Fe4ZrSi3 [P4/mmm] was studied in PBEsol+DMFT, where its γel equals 8.096 mJ/(mol K²). Within PBEsol+DMFT at 600 K with a fixed double counting, paramagnetic, B20 MnSi [P2₁3, No. 198] (double counting: fixed, bands: pbesol, kelvin: 600) is found to have a DMFT bandgap Eg in the PM phase of 0.0 eV, a m*/m_DFT from DMFT of 2.10, a DMFT electronic specific heat coefficient per formula unit of 13.3 mJ/(mol K²), a largest persistent on-site moment along one axis in the paramagnetic DMFT solution of 0.80 μ_B and a largest instantaneous local magnetic moment along one axis from DMFT of 2.05 μ_B. Experiment gives MnSi (P213) a band gap of 0 eV (a metal, no gap) and a Sommerfeld coefficient of 36 mJ/(mol K²) (from C/T extrapolated to 0 K).